Simulation summary

* InSb2S4F [C2/m]: HSE06 + SOC intrinsic Seebeck coefficient at 900 K -619 uV/K
* Pd2TaAl [P4/mmm]: r2SCAN zz component of the Pd electric-field-gradient tensor in its principal axis system 1.21 ×10²¹ V/m², Pd quadrupolar asymmetry parameter ηQ 0.00, Pd quadrupolar coupling constant CQ (absolute value) 19.3 MHz, position of the highest-frequency peak in the palladium NQR spectrum 5.78 MHz, zz component of the Al electric-field-gradient tensor in its principal axis system 0.05 ×10²¹ V/m², Al quadrupolar asymmetry parameter ηQ 0.00
* Ag2CdGeTe4 [I-4]: GW (G₀W₀@r2SCAN) calculated bandgap energy 0.74 eV
* AsS2 [C2/m], ε_[010] = +2%, uniaxial: optPBE-vdW direction-averaged hole mass mh (harmonic mean) 0.454 m_e, ΔE vs. the undeformed cell 1.962 meV per atom, applied uniaxial stress (σ > 0 for tension) 1.298 GPa